{"compound": "Ag₃VTe₄", "space_group": "P4̄3m", "method": "DFT-PBEsol", "lowest ω_opt(Γ) (< 0 if imaginary) [cm^-1]": 35.67, "n_e − n_o": 0.000}
{"compound": "Cs3SbO3", "space_group": "P213", "method": "r²SCAN and r²SCAN+rVV10", "remark": "signs depend on the cell's orientation", "r41^el [pm/V]": 0.08}